Compound  Symmetry  Theory  Result
VLaGe3  P63/mmc  r²SCAN  states at the Fermi level 0.12 per eV per atom
CoAsO4  C2/m  r2SCAN+U+rVV10 and r2SCAN+U  strongest infrared line 488 cm-1; strongest infrared line's intensity 1123 km/mol; total infrared intensity 3323 km/mol; highest polar longitudinal frequency 737 cm-1